Formula & Space group & Functional & Result \\
\hline
Ca3SnPb2Se6 & C2/m & MS-PBEl & unit cell volume 674.8 Å³; number of formula units Z 2 \\
Y2Hf4O11 & P-1 & GGA-PBE & unit cell volume (17 atoms) 215.9 Å³; volume per atom 12.70 Å³ \\
tetragonal NaSb & No. 123 & SevenNet-l3i5 (machine-learned potential) & unit cell volume 52.87 Å³; number of atoms in the cell 2 \\
rhombohedral MgSc$_{2}$HfO$_{6}$ & No. 148 & LDA & unit cell volume (hexagonal axes) 347.9 Å³; number of atoms in the cell 30 \\
orthorhombic RbLiNpS$_{3}$ & No. 63 & r²SCAN+rVV10 & unit cell volume 600.2 Å³; number of atoms in the cell 24 \\
alpha-Ga$_{2}$O$_{3}$ & - & r²SCAN & unit cell volume (hexagonal axes, 30 atoms) 289.2 Å³ \\
Sr2CaNBi & P4/mmm & PET-OMAD-S (machine-learned potential) & unit cell volume 130.2 Å³; number of atoms in the cell 5; volume per atom 26.04 Å³ \\
hexagonal Na$_{2}$LiBi & No. 194 & r²SCAN & unit cell volume (Z = 2) 216.9 Å³ \\
monoclinic Hf$_{4}$Zr$_{4}$C$_{3}$N$_{5}$ & No. 8 & GGA-PBEsol & unit cell volume 382.2 Å³; number of atoms in the cell 32; volume per atom 11.94 Å³ \\
cubic CeSn$_{3}$ & No. 221 & r²SCAN & unit cell volume 106.3 Å³; number of atoms in the cell 4; volume per atom 26.57 Å³ \\
monoclinic Cs$_{3}$ZnInSn$_{3}$ & No. 11 & r²SCAN & unit cell volume 709.1 Å³; number of formula units Z 2 \\
orthorhombic RuCoAl & No. 63 & GGA-PBEsol & unit cell volume (12 atoms) 150.9 Å³ \\